Calculated properties

| crystal | symmetry | system | theory | remark | result |
|---|---|---|---|---|---|
| cesium gold fluoride (CsAu2F7) | C2/c | electrons | HSE06 + SOC | - | highest power factor over relaxation time (300 K) 15 ×10¹⁰ W/(m K² s); highest power factor over relaxation time (600 K) 14 ×10¹⁰ W/(m K² s); highest power factor over relaxation time (900 K) 12 ×10¹⁰ W/(m K² s) |
| calcium cyanamide (CaCN2) | R-3m | electrons | r²SCAN + SOC | - | highest power factor over relaxation time (with a coefficient of at least 100 microvolt per K, 300 K) 3.4 ×10¹⁰ W/(m K² s); highest power factor over relaxation time (with a coefficient of at least 100 microvolt per K, 600 K) 10 ×10¹⁰ W/(m K² s) |
| CuPtAsS2 | Cmc21 | holes | r²SCAN + SOC | The undoped crystal's own electrons and holes change the coefficient by 10 μV/K or more up to 10²⁰ per cm³ at 300 K, up to 10²⁰ at 600 K and up to 10²¹ at 900 K, and the second set's often at heavier doping and lower temperature too. Those values, of which some even have their sign reversed, hang on the overlap, and on giving electrons and holes the same relaxation time. r2SCAN can close a real gap. HSE06 gives these bands a gap of 0.43 eV | highest power factor over relaxation time (300 K) 2.7 ×10¹⁰ W/(m K² s); highest power factor over relaxation time (600 K) 12 ×10¹⁰ W/(m K² s); highest power factor over relaxation time (900 K) 22 ×10¹⁰ W/(m K² s) |
| F1 P1 Sr1 Zn1 | P4/nmm | electrons | r²SCAN + SOC | - | highest power factor over relaxation time (300 K) 4.3 ×10¹⁰ W/(m K² s); highest power factor over relaxation time (600 K) 11 ×10¹⁰ W/(m K² s); highest power factor over relaxation time (900 K) 17 ×10¹⁰ W/(m K² s) |
| HoAgSn | P63mc | holes | HSE06 | - | highest power factor over relaxation time (300 K) 0.25 ×10¹⁰ W/(m K² s); highest power factor over relaxation time (600 K) 1.0 ×10¹⁰ W/(m K² s); highest power factor over relaxation time (900 K) 1.9 ×10¹⁰ W/(m K² s) |
| zinc iodate (Zn(IO3)2) | P21 | electrons | r²SCAN + SOC | - | highest power factor over relaxation time (300 K) 16 ×10¹⁰ W/(m K² s); highest power factor over relaxation time (600 K) 26 ×10¹⁰ W/(m K² s); highest power factor over relaxation time (900 K) 32 ×10¹⁰ W/(m K² s) |
| B1 Ba1 F10 P1 | P-62m | electrons | HSE06 + SOC | - | highest power factor over relaxation time (300 K) 3.2 ×10¹⁰ W/(m K² s); highest power factor over relaxation time (600 K) 9.1 ×10¹⁰ W/(m K² s); highest power factor over relaxation time (900 K) 15 ×10¹⁰ W/(m K² s) |
| M'-yttrium tantalate | P2/c | holes | r²SCAN + SOC | - | highest power factor over relaxation time (300 K) 7.2 ×10¹⁰ W/(m K² s); highest power factor over relaxation time (600 K) 22 ×10¹⁰ W/(m K² s); highest power factor over relaxation time (900 K) 34 ×10¹⁰ W/(m K² s) |